First-principles data

orthorhombic Mn3Ru in Cmcm / r²SCAN / bare intraband plasma frequency ħω_p 3.55 eV / minimum unscreened plasma energy over polarizations 3.37 eV / lowest plasmon energy 12.43 eV / total solar absorptance of an opaque surface 42 % / visible light transmission (VLT) through a 10 nm film 19 % / width of the photon-energy range with hyperbolic dispersion 0.00 eV
orthorhombic CaLaZn4 in Imm2 / r²SCAN / bare intraband plasma frequency ħω_p 3.57 eV / minimum unscreened plasma energy over polarizations 3.28 eV / lowest plasmon energy 12.23 eV / LSPR quality factor −ε′/ε″ (λ = 633 nm) 0.67 / total solar absorptance of an opaque surface 35 % / visible light transmission (VLT) through a 10 nm film 27 %
Mg2ZrZn6 in P6/mmm / r²SCAN / bare intraband plasma frequency ħω_p 5.83 eV / minimum unscreened plasma energy over polarizations 5.16 eV / lowest plasmon energy 13.45 eV / LSPR quality factor −ε′/ε″ (λ = 633 nm) 0.73 / total solar absorptance of an opaque surface 29 % / visible light transmission (VLT) through a 10 nm film 25 %
rhombohedral ZrMn2 in R-3m / r²SCAN / bare intraband plasma frequency ħω_p 3.31 eV / lowest plasmon energy 15.87 eV / total solar absorptance of an opaque surface 43 % / visible light transmission (VLT) through a 10 nm film 22 % / width of the photon-energy range with hyperbolic dispersion 0.00 eV / interband ε2 averaged over 800–2500 nm 36
tetragonal Sr2ScMg3Sn4 in P-4m2 / r²SCAN / bare intraband plasma frequency ħω_p 4.31 eV / minimum unscreened plasma energy over polarizations 0.89 eV / lowest plasmon energy 11.80 eV / total solar absorptance of an opaque surface 49 % / visible light transmission (VLT) through a 10 nm film 26 % / width of the photon-energy range with hyperbolic dispersion 0.83 eV
tetragonal Ta4Mn5Al in P4/mmm / r²SCAN / bare intraband plasma frequency ħω_p 3.26 eV / minimum unscreened plasma energy over polarizations 1.41 eV / lowest plasmon energy 20.91 eV / total solar absorptance of an opaque surface 43 % / visible light transmission (VLT) through a 10 nm film 16 % / width of the photon-energy range with hyperbolic dispersion 0.04 eV
hexagonal LaRh6SiSb3 in P-6m2 / r²SCAN / bare intraband plasma frequency ħω_p 3.26 eV / minimum unscreened plasma energy over polarizations 3.16 eV / lowest plasmon energy 16.67 eV / total solar absorptance of an opaque surface 47 % / visible light transmission (VLT) through a 10 nm film 19 % / width of the photon-energy range with hyperbolic dispersion 0.00 eV
tetragonal Sc2Hf2BiSb in I4mm / r²SCAN / bare intraband plasma frequency ħω_p 3.41 eV / minimum unscreened plasma energy over polarizations 2.73 eV / lowest plasmon energy 16.85 eV / total solar absorptance of an opaque surface 49 % / visible light transmission (VLT) through a 10 nm film 38 % / width of the photon-energy range with hyperbolic dispersion 0.00 eV
PrMg2Cu9 in P63/mmc / r²SCAN / bare intraband plasma frequency ħω_p 3.94 eV / minimum unscreened plasma energy over polarizations 3.36 eV / lowest plasmon energy 9.87 eV / LSPR quality factor −ε′/ε″ (λ = 633 nm) 1.5 / total solar absorptance of an opaque surface 24 % / visible light transmission (VLT) through a 10 nm film 37 %
TiTa2Nb3 in C2/m / r²SCAN / bare intraband plasma frequency ħω_p 4.92 eV / minimum unscreened plasma energy over polarizations 4.64 eV / lowest plasmon energy 13.72 eV / LSPR quality factor −ε′/ε″ (λ = 633 nm) 0.46 / total solar absorptance of an opaque surface 31 % / visible light transmission (VLT) through a 10 nm film 32 %
orthorhombic ZrRuAl in Cmcm / r²SCAN / bare intraband plasma frequency ħω_p 4.72 eV / minimum unscreened plasma energy over polarizations 3.86 eV / lowest plasmon energy 17.65 eV / total solar absorptance of an opaque surface 45 % / visible light transmission (VLT) through a 10 nm film 23 % / width of the photon-energy range with hyperbolic dispersion 0.00 eV
tetragonal Sr2Zn4InGa3 in P-4m2 / r²SCAN / bare intraband plasma frequency ħω_p 5.85 eV / minimum unscreened plasma energy over polarizations 5.57 eV / lowest plasmon energy 12.02 eV / LSPR quality factor −ε′/ε″ (λ = 633 nm) 0.14 / total solar absorptance of an opaque surface 37 % / visible light transmission (VLT) through a 10 nm film 26 %